Calculated properties

compound & space group & functional & remark & result \\
\hline
Ca5SrS6 & C2/m & r²SCAN & - & electron effective mass m* 0.43 m0 \\
TiNi4Pt & P6/mmm & r²SCAN & The state that began with all its spins parallel has moments of quite other sizes, and lies 0.61 meV per spin above this order in r2SCAN, which is far more than in the model. So its spins don't follow the model, and none of these values can be relied on & ⟨μ_spin(Ni)⟩ including induced moments 0.40 Bohr magnetons \\